r²SCAN+rVV10 gives C18H20MnN4O8 (P-1) an average on-site harmonic force constant for nitrogen of 680 N/m, an average on-site harmonic force constant for hydrogen of 234 N/m, an average on-site harmonic force constant for manganese of 146 N/m, an average on-site harmonic force constant for carbon of 834 N/m and an average on-site harmonic force constant for oxygen of 451 N/m.